At the PET-OMat-S (machine-learned potential) level, Y3LaN4 [Pm-3m, cubic] shows a volume of the unit cell (Z = 1) of 126.4 Å³.
According to DFT-LDA, Bi2Mg2S4IBr [Cm, monoclinic] has a cell volume V of 475.3 Å³ and a number of formula units Z of 2.